Cr2Ni5Rh (Immm)
functional: r2SCAN
unscreened free-electron (Drude) plasma energy: 4.96 eV
minimum Drude plasma frequency over polarization directions: 4.83 eV
plasmonic figure of merit −ε′/ε″ at 633 nm: 0.35
solar absorptance of an opaque sample: 31 %
visible light transmittance of a 10 nm film: 18 %
width of the hyperbolic region: 0.00 eV

C15H16BrNO4 (P21)
functional: r2SCAN+rVV10
formation energy relative to the convex hull: 192 meV atom⁻¹
cohesive energy: 4.90 eV/atom
ρ: 1.66 g/cm3

calcium bismuth tantalate(110) slab (Cmc21), against: CdTe
functional: band alignment in G0W0 (on r2SCAN's bands)
surface ionization energy (G0W0): 7.53 eV
surface electron affinity χ at the G_0W_0 level: 2.85 eV
G₀W₀ CBO vs. CdTe: 1.64 eV
E_v(CdTe) − E_v at the G0W0 level: 1.24 eV
G0W0 limiting barrier height from CdTe: 1.24 eV

zinc hexafluorostannate (P312)
functional: PET-MAD-S 1.6 (machine-learned potential)
lowest zone-center optical phonon frequency (negative if imaginary): 121.7 1/cm

Ba3Ti2O3S4 (P63)
functional: r2SCAN
atomic volume: 23.0 Å3/atom

Pd5AuCu8 (Amm2), pressurized to 2.5 GPa
functional: v2-sregTM
N(E) within ~0.4 eV of E_F: 0.410 states/eV per atom

Ba2Pd2Cu (C2/c)
functional: r2SCAN
absorptive part of the interband relative permittivity at 3 eV: 10
absorptive part of the interband relative permittivity at 5 eV: 5.0

RbInTe2 (I4/mcm), gap: HSE06, wavelength: 248, period: 100, width: 30, height: 150
functional: r2SCAN with the gap of HSE06, with independent particles
optical constant n of the film at a wavelength of 248 nm: 2.82
extinction coefficient κ of the film at a wavelength of 248 nm: 1.29